{"compound": "Al2GeO5", "space_group": "Pnnm", "system": "electrons", "method": "HSE06 with spin–orbit coupling", "Seebeck coefficient at room temperature and a carrier concentration of 1e+18 cm⁻³ [uV/K]": -381, "Seebeck coefficient at room temperature and a carrier concentration of 1e+19 cm⁻³ [uV/K]": -192, "Seebeck coefficient at room temperature and a carrier concentration of 1e+20 cm⁻³ [uV/K]": -58}
{"compound": "AlSiP3", "space_group": "#62", "system": "CB electrons", "method": "r²SCAN with spin–orbit coupling", "remark": "The undoped crystal's own electrons and holes change the coefficient by 10 μV/K or more up to 10¹⁸ per cm³ at 600 K and up to 10¹⁹ at 900 K, and the second set's often at heavier doping and lower temperature too. Those values hang on the gap, and on giving electrons and holes the same relaxation time. r2SCAN usually makes a gap too narrow. HSE06 gives these bands a gap of 0.87 eV", "Seebeck coefficient at room temperature and a carrier concentration of 1e+18 cm⁻³ [uV/K]": -404, "Seebeck coefficient at room temperature and a carrier concentration of 1e+19 cm⁻³ [uV/K]": -214, "Seebeck coefficient at room temperature and a carrier concentration of 1e+20 cm⁻³ [uV/K]": -70}